First-principles data

| Compound | Symmetry | System | Theory | Remark | Result |
|---|---|---|---|---|---|
| Ga1 Ir1 Zn2 | P63/mmc | - | r2SCAN meta-GGA | - | interband ε_2 at 0.5 eV 53; interband ε_2 at 0.75 eV 36; interband ε_2 at 1 eV 23; interband ε_2 at 1.25 eV 14; interband ε_2 at 1.5 eV 8.8; interband ε_2 at 2 eV 12 |
| Ba4 O9 Ta2 | P63/m | point defect Ti_Ta | r2SCAN with HSE06 band edges | - | E_ZPL (electron capture, initial charge 0) 4.05 eV; lattice reorganization energy λ (e⁻ capture, initial q = 0) 1.30 eV; avg. phonon energy (e⁻ capture at q = 0) 46 meV; lower-bound estimate of the Huang–Rhys parameter S for electron trapping in charge state 0 28.0; classical electron capture barrier ΔE_b (initial charge 0) 1.47 eV; peak emission energy E_em for electron capture at charge 0 (if radiative) 2.76 eV |
| scheelite-type KIO4 | - | - | r2SCAN meta-GGA | - | Pugh's ratio B/G 1.83; longitudinal wave velocity 3.48 km s⁻¹; transverse speed of sound 1.96 km s⁻¹; mean sound velocity v_m 2.18 km s⁻¹; Debye temperature 252 K; minimum phonon thermal conductivity 0.62 W/(m·K) |
| Fe1 Ga1 O6 Rh2 | R3 | start: r²SCAN | spin-polarised G0W0 from r2SCAN | - | r²SCAN-based G₀W₀ offset of the lowest unoccupied d level above the conduction band edge 0.00 eV |
| Cu4 Sc3 Si4 | Immm | - | r2SCAN meta-GGA | - | plasma frequency 3.2 eV; rms Fermi velocity √⟨v_F²⟩ 0.54 ×10⁶ m/s; logarithmic average phonon frequency ω_log 23 meV; λ-weighted rms phonon frequency √⟨ω²⟩ 28 meV; λ⟨ω²⟩ 110 meV²; median phonon energy weighted by α²F(ω)/ω 25 meV |
| MoCo2Ru | P4/mmm | - | r2SCAN meta-GGA | With all its spins parallel, the crystal lies 36 meV per spin above this order in r2SCAN, which is far less than in the model. So its spins don't follow the model, and none of these values can be relied on | Neel temperature 204 K; mean-field estimate of the ordering temperature 353 K; asymptotic Curie temperature -922 K; magnon bandwidth W 192 meV; max. magnon speed 50 km s⁻¹; slowest spin-wave velocity v_sw 13 km s⁻¹ |
| O3 Sn1 Ti1 | P21/m | point defect Sb_Sn | r2SCAN+rVV10 with HSE06 band edges | further charges may be stable | E(+1/0) - E_VBM 2.30 eV; E_CBM - E(+1/0) 0.78 eV; E(0/−3) - E_VBM 2.60 eV; E_CBM - E(0/−3) 0.49 eV |
| Fe2 Ge1 O5(0 0 1) slab | Cmcm | 9.4 Å film | DFT (PBEsol) | - | specific surface energy 0.58 J m⁻² |